Computed values

Task: estimate the HISS result for IrAl8 [No. 139] (biaxially strained by -2.25% in the (110) plane, cell otherwise fixed).
Answer: calculated bandgap 0.00 eV

Task: estimate the HSE result for Cs3PdS2 [No. 167].
Answer: calculated bandgap 1.18 eV

Q: What does HSE give for K4Ta3NbO12 [No. 166]?
A: The calculated bandgap is 3.34 eV.

Q: What does HSE give for W2Cr3Mo [No. 38]?
A: The calculated bandgap is 0.00 eV.

Task: estimate the DD-RSH-CAM result for MgBeCd4Se2Te4 [No. 5].
Answer: calculated bandgap 2.15 eV

Task: estimate the HSE result for Na2InAlS4 [No. 82].
Answer: calculated bandgap 3.79 eV

Q: What does v2-sregTM give for a (11-20) slab of BaRh2Sb [No. 166] (4.5-Å-thick slab)?
A: The calculated bandgap is 0.00 eV.

Task: estimate the HSE result for NaBa2AgH6 [No. 225].
Answer: calculated bandgap 1.84 eV

Task: estimate the HSE result for AgCuSc2O4 [No. 187].
Answer: calculated bandgap 3.07 eV

Task: estimate the HSE result for NaCoZr2F11 [C2/m].
Answer: calculated bandgap 5.16 eV

Q: What does mTASK give for MgZnSSe [P-4m2] (+2% biaxial strain in the (001) plane)?
A: The calculated bandgap is 4.06 eV.

Q: What does HSE give for HfMoSb4 [Cm]?
A: The calculated bandgap is 0.00 eV.